We ran BEEF-vdW on rhombohedral InSe2Y (R3m) and found that its conventional cell volume (hexagonal axes, Z = 3) is 359.6 Å³ and its volume per atom is 29.97 Å³. When tetragonal ordered Sc0.6In0.4N (I4/mmm) is calculated with DFT (LDA), the conventional cell volume is 229.9 Å³ and the number of atoms in the cell is 20. When tetragonal BaO2Sn (P4mm) is calculated with r2SCAN+rVV10, the conventional cell volume (Z = 1) is 72.04 Å³ and the volume per atom is 18.01 Å³. We ran DFT-PBE on tetragonal F2KLi (I-42d) and found that its conventional cell volume is 237.3 Å³ and its number of formula units Z is 4. We ran r2SCAN+rVV10 on monoclinic O4PbTi (P21/c) and found that its conventional cell volume (Z = 4) is 288.0 Å³. When WCo4 (I4/m) is calculated with DFT-r2SCAN, the conventional cell volume is 115.6 Å³ and the number of atoms in the cell is 10. We ran rev-vdW-DF2 on PbHfCO (P3m1) and found that its conventional cell volume (4 atoms) is 74.21 Å³. When monoclinic Br5IMgTh (Cm) is calculated with r2SCAN+D3(BJ), the conventional cell volume is 580.4 Å³ and the number of atoms in the cell is 16. When Ag3NSeO3 (R3c) is calculated with DFT-HSE06, the conventional cell volume (hexagonal axes) is 754.1 Å³ and the number of atoms in the cell is 48. When orthorhombic F10InNi2Rb (Pmma) is calculated with PBE+U, the conventional cell volume is 375.8 Å³ and the number of atoms in the cell is 28. We ran DFT-PBE on NiSe (Fm-3m) and found that its conventional cell volume is 125.6 Å³, its number of atoms in the cell is 8 and its volume per atom is 15.69 Å³. We ran SCAN on triclinic Ge10PbSi (P1) and found that its conventional cell volume (Z = 1) is 260.6 Å³.